{"compound": "orthorhombic Sb", "space_group": "Cmce", "method": "r2SCAN+rVV10", "χ (monolayer) [eV]": 3.73, "monolayer thickness between outermost atomic centers [Å]": 2.78, "bulk layer spacing d [Å]": 6.16, "distance of closest approach between atoms of different layers [Å]": 4.00}
{"compound": "tetragonal Ni2PdAl3", "space_group": "P4/mmm", "method": "r²SCAN", "wavelength of the dip in R(λ) [nm]": 580, "reflectivity at the dip [%]": 28}
{"compound": "monoclinic SrSb3", "space_group": "C2/m", "method": "HSE", "ΔHf [eV/atom]": -0.5}
{"compound": "PtAu2Sn2Sb2", "space_group": "C2/m", "method": "r²SCAN", "width of the photon-energy range with hyperbolic dispersion [eV]": 0.00, "avg. Im ε_inter for λ from 800 to 2500 nm": 46}
{"compound": "F-43m AlSb(110) on Fm-3m NaBr(100)", "method": "r2SCAN+rVV10 with HSE06 band edges", "valence band offset of AlSb with respect to NaBr [eV]": 3.26, "conduction band offset of AlSb with respect to NaBr [eV]": -0.521}
{"compound": "La40O60 glass", "system": "point defect Sn_La", "method": "HSE", "remark": "this method failed its lab check; a learned potential made the glass", "σ of ε(+1/0) − E_VBM over sites [eV]": 0.37, "σ of ε(0/-1) − E_VBM over sites [eV]": 0.29, "σ of ε(+1/-1) − E_VBM over sites [eV]": 0.30}
{"compound": "monoclinic OsHI6", "space_group": "C2/m", "system": "at 2 GPa", "method": "r2SCAN-L", "DOS near EF (about ±0.4 eV) [states/eV per atom]": 0.926}
{"compound": "cubic NiPtCuIn", "space_group": "F-43m", "method": "r²SCAN", "volume-normalized absorption cross section of a small nanosphere in water (400–700 nm) [μm²/μm³]": 23, "volume-normalized absorption cross section of a small nanosphere in water (700–1350 nm) [μm²/μm³]": 6.3}
{"compound": "Fd-3m YNi2(110) on I-42d ZnSnSb2(110)", "method": "r2SCAN+rVV10 with HSE06 band edges", "remark": "this method failed a lab check: a barrier's change between two metals on one substrate", "n-type SBH [eV]": 0.310, "p-type SBH [eV]": 0.0518}
{"compound": "orthorhombic SrAg6Sn6", "space_group": "Immm", "method": "r²SCAN", "unscreened Drude plasma energy [eV]": 4.84, "unscreened plasma energy (minimum over polarisation directions) [eV]": 4.40, "lowest plasmon energy [eV]": 11.63, "localized surface plasmon resonance quality factor −ε1/ε2 at 633 nm": 0.48, "fraction of incident sunlight absorbed by an opaque specimen [%]": 29, "luminous transmittance of a 10 nm thick film [%]": 17}
{"compound": "tetragonal MgHgTe2", "space_group": "I-42d", "system": "at 3 GPa", "method": "HSE", "min. optical phonon freq. at Γ (imag. as negative) [cm-1]": 22.27}
{"compound": "orthorhombic Ba3AlS4Br", "space_group": "Pnma", "method": "r2SCAN+rVV10", "Br quadrupolar coupling magnitude [MHz]": 33.6, "highest nuclear quadrupole resonance frequency of bromine [MHz]": 18.7}
{"compound": "rhombohedral Ca2Si3S", "space_group": "R-3m", "method": "r²SCAN", "cell volume per atom [A^3/atom]": 22}
{"compound": "La2Ti4O11", "space_group": "R-3c", "method": "r²SCAN", "crystallographic density Dx [g/cm^3]": 5.56, "energy relative to competing phases [meV atom⁻¹]": 70, "cohesion energy [eV/atom]": 6.87}
{"compound": "Cu2ZnSnSeS3", "space_group": "P1", "method": "r2SCAN+SOC", "remark": "The undoped crystal's own electrons and holes change the coefficient by 10 μV/K or more up to 10¹⁹ per cm³ at 600 K and up to 10¹⁹ at 900 K, and the second set's often at heavier doping and lower temperature too. Those values, of which some even have their sign reversed, hang on the gap, and on giving electrons and holes the same relaxation time. r2SCAN usually makes a gap too narrow. HSE06 gives these bands a gap of 1.16 eV", "intrinsic Seebeck coefficient at 300 K [uV/K]": -450, "intrinsic Seebeck coefficient at 600 K [uV/K]": -210, "intrinsic Seebeck coefficient at 900 K [uV/K]": -134}
{"compound": "rhombohedral CdNbO3", "space_group": "R-3", "method": "MACE-MPA-0 (machine-learned potential)", "ΔHf [eV/atom]": -2.0}
{"compound": "cubic NaAsF6(100) surface", "space_group": "Fm-3m", "method": "r²SCAN", "surface energy [J/m^2]": 0.1}
{"compound": "monoclinic Rb3CeBi2Te6", "space_group": "C2/m", "method": "r2SCAN+rVV10", "calculated band gap Eg [eV]": 1.1}
{"compound": "rhombohedral Sc3AlO6", "space_group": "R-3", "method": "r²SCAN", "Sc-projected ⟨ωph⟩ [cm-1]": 302, "Al-projected ⟨ωph⟩ [cm-1]": 408, "O-projected ⟨ωph⟩ [cm-1]": 459}
{"compound": "Li2NiO2", "system": "(0001)-oriented film, thickness ≈ 10 Å, Cu substituted for the outermost Li", "method": "GGA-PBEsol", "average nearest-neighbor distance [Å]": 1.993, "vertical distance between the top and bottom atoms [Å]": 9.135, "dNN between a substituted site and the rest of the film [Å]": 2.033}
{"compound": "orthorhombic CaCu3SnTc3O12", "space_group": "Pmmn", "method": "r2SCAN+U", "remark": "the magnetic order is undecided", "maximum local magnetic moment [μ_B]": 1.55, "μ_0M_s [T]": 0.03, "min(E_non-FM) − EFM [meV per magnetic atom]": -171}
{"compound": "orthorhombic Ag2Te", "space_group": "Pmmn", "method": "r²SCAN", "Re(ε) at 633 nm": 12, "imaginary part of the dielectric function at 633 nm": 12}
{"compound": "hexagonal Hf6RhTe2", "space_group": "P-62m", "method": "r²SCAN", "plasma frequency [eV]": 3.48, "Fermi velocity vF (rms) [×10⁵ m/s]": 4.45, "ρ·λ [×10⁻¹⁶ Ω m²]": 18.3, "plasma frequency along the direction where it is lowest [eV]": 1.61, "max. plasma freq. [eV]": 5.59, "figure of merit ρλ along the optimal transport axis [×10⁻¹⁶ Ω m²]": 7.17}
{"compound": "monoclinic CaAgAuGeS4", "space_group": "C2", "method": "HSE", "me* [m_e]": 0.31}